According to PBEsol+DMFT, an Al₅CoCu₂Ni₂(110) slab (space group P4mm) (4.1 Å thick) has a linear specific heat coefficient γ of 12.54 mJ/(mol K²).
At the PBEsol+DMFT level, TiFeCoGe (space group F-43m) (on the lattice of CrFeCoGe) shows a linear specific heat coefficient γ of 23.988 mJ/(mol K²).
At the PBEsol+DMFT level, Ni₅Pt (space group Cmmm) (constrained to the CoNi₅ lattice) shows a linear specific heat coefficient γ of 66.54 mJ/(mol K²).
According to PBEsol+DMFT, a B₂Fe₂Gd(101) slab (space group I4/mmm) (10.0 Å thick) has a linear specific heat coefficient γ of 19.030 mJ/(mol K²).